DFT results

We ran DFT (LDA) on monoclinic Ir1 Pt1 Si4 Ti2 (No. 6) and found that its conventional cell volume is 110.7 Å³, its number of atoms in the cell is 8 and its volume per atom is 13.83 Å³.
When C15 ZrZn2 (Fd-3m) is calculated with DFT-PBE, the conventional cell volume is 402.7 Å³ and the number of atoms in the cell is 24.